Calculations on a neutral vacant N site in cubic CaHf3N4 (No. 221) with r2SCAN meta-GGA yield a change in net magnetic moment per vacancy of 0.00 μ_B. With r2SCAN+U+rVV10 and HSE06, we obtain for monoclinic Ba2VSe4 (No. 11) a max. polar LO freq. of 379 1/cm. With r2SCAN+rVV10, we obtain for orthorhombic LiBaPuSe3 (No. 63) a maximum sphere-projected spin moment of 4.80 μ_B. Calculations on tetragonal Rb3CrO8 (No. 121) (using the K3CrO8 cell parameters) with HSE06 hybrid DFT yield a calculated energy gap of 4.09 eV. With r2SCAN + SOC, we obtain for cubic ZrCoIrGa (No. 216) a MAE density of -2.62 MJ/m³ and a MAE of -0.99 meV per magnetic atom. With r2SCAN meta-GGA, we obtain for hexagonal ScAu4Zn6 (No. 187) a resistivity–mean free path product along the worst axis of 14.2 ×10⁻¹⁶ Ω m². Calculations on Sr on Ag's site in Ag3Cu3P2S8 (P1) (site 1a at 0 0 0, in the growth that favours it most) with r2SCAN with HSE06 band edges (remark: further charges may be stable) yield a defect formation energy at mid-gap of 1.72 eV. Calculations on trigonal Hf2MoSiC4 (No. 156) (P3m1 atomic arrangement with 40% mixed pairs) with GGA-PBEsol yield an average volume per atom of 13.5 A^3/atom.